Computed values

We ran r2SCAN+U on the (0 1 0) face of Fe10O11 (space group #2) (outermost layer a half layer of O, subsurface Fe and O) and found that its surface formation energy is 1.05 J m-2.
We ran r2SCAN+rVV10 on BiInTa2O8 (space group #13) and found that its E_form is -2.57 eV/atom.
We ran r2SCAN+SOC on electron carriers in anti-CdCl2-type Cs2O and found that its S (300 K, doping 1e+18 cm⁻³) is -369 μV K⁻¹, its S (300 K, doping 1e+19 cm⁻³) is -182 μV K⁻¹ and its S (300 K, doping 1e+20 cm⁻³) is -54 μV K⁻¹.
When TaNbRhAu (space group #99) is calculated with r2SCAN, the density of states at the Fermi level is 0.70 per eV per atom.
When IrV2Te6 (space group #12) is calculated with r2SCAN, the E_form is -0.38 eV/atom.
We ran r2SCAN on Y4RhBi (space group P21/m) (remark: metallic, and in good metals electrons carry most of the heat) and found that its bulk-to-shear modulus ratio is 2.21, its longitudinal acoustic velocity is 3.63 km/s, its shear-wave speed cs is 1.93 km/s, its Debye-averaged speed of sound is 2.16 km/s, its Debye temperature (ΘD) is 211 K and its κL,min is 0.45 W/(m·K).
When Ca2InSn5 (space group #55) is calculated with r2SCAN, the theoretical band-gap energy (incl. SOC) is 0.00 eV.
When Cu2NiPaO6 (space group C2/c) is calculated with r2SCAN+U, the E_form is -1.87 eV/atom.
We ran r2SCAN with HSE06 band edges on a N_O center in Ba6SrZr(BO3)6 (space group #148) (Wyckoff site 18f, x = 0.04, y = 0.15, z = 0.38, optimal growth conditions for forming this defect) and found that its charge-state +1 formation energy (EF at the VB maximum) is 1.59 eV, its charge-state 0 formation energy (EF at the VB maximum) is 2.33 eV and its charge-state -1 formation energy (EF at the VB maximum) is 4.51 eV.
We ran r2SCAN on CoNiPt2 (space group Pmmm) (1 + 1 superlattice) and found that its theoretical band gap Eg is 0.00 eV.
When LaSe2 (space group #14) is calculated with r2SCAN+SOC (remark: The undoped crystal's own electrons and holes change the coefficient by 10 μV/K or more up to 10¹⁸ per cm³ at 600 K and up to 10¹⁹ at 900 K, and the second set's often at heavier doping and lower temperature too. Those values hang on the gap, and on giving electrons and holes the same relaxation time. r2SCAN usually makes a gap too narrow. HSE06 gives these bands a gap of 0.66 eV), the zero-doping Seebeck coefficient at 300 K in the third most conductive principal direction is -818 μV K⁻¹, the zero-doping Seebeck coefficient at 600 K in the third most conductive principal direction is -480 μV K⁻¹ and the zero-doping Seebeck coefficient at 900 K in the third most conductive principal direction is -362 μV K⁻¹.
When SrCa2As2 (space group #164) is calculated with optB88-vdW, the electron effective mass m* is 0.68 m_e.
We ran HSE06+SOC on p-type carriers in RbBe2(BO3)F2 (space group #155) and found that its S (600 K, doping 1e+18 cm⁻³) is 780 μV K⁻¹, its S (600 K, doping 1e+19 cm⁻³) is 582 μV K⁻¹, its S (600 K, doping 1e+20 cm⁻³) is 383 μV K⁻¹ and its S (600 K, doping 1e+21 cm⁻³) is 187 μV K⁻¹.
When cubic YPt3(111)/fcc Cu(111), coincidence cell 2 is calculated with r2SCAN+rVV10, the work of separation per unit area is 3.36 J m-2, the d_min (film–substrate) is 2.45 Å and the contact potential difference Φ(YPt3) − Φ(Cu) is -0.527 eV.
When CaYSe2 (space group #227) is calculated with r2SCAN, the mass density is 4.804 g/cc, the average nearest-neighbor distance ⟨dNN⟩ is 2.908 Å and the cell parameter a is 11.66 Å.
We ran r2SCAN on KFe2S3 (space group #63) and found that its B0 is 21 GPa.
We ran r2SCAN on Rb2Be3Se4 (space group #72) and found that its hull distance is 0.0 meV per atom, its cohesive energy Ec is 3.68 eV/atom and its mass density is 4.12 g/cc.
We ran r2SCAN on BaPd3Al5 (space group #63) and found that its G-modulus is 38.9 GPa, its Young's modulus E is 102 GPa, its Poisson ratio (ν) is 0.31, its mass density is 5.62 g/cc, its K is 91.4 GPa and its universal anisotropy factor AU is 0.39.
We ran r2SCAN on Sr2In2Al (space group C2/m) and found that its 46 component of the elastic stiffness tensor in Voigt notation is 2.4 GPa.
When TaZnGaMg (space group I-4m2) is calculated with PBEsol, the lowest optical phonon frequency at Γ (imaginary shown as negative) is 118.9 1/cm.
When BaCaCu8P4 (space group #12) is calculated with r2SCAN, the E_form is -0.44 eV/atom.
We ran r2SCAN+rVV10 on the (100) surface of VO3 (space group C2/m) (ending in O over O, from the bulk band edges) and found that its CBM depth below vacuum is 6.50 eV.
When SnPb3F4Br4 (space group #8) is calculated with DD-RSH-CAM+SOC, the theoretical minimum direct energy gap is 3.464 eV.
When Co3Rh2 (space group #139) is calculated with r2SCAN, the volume per atom is 12.3 Å³ per atom.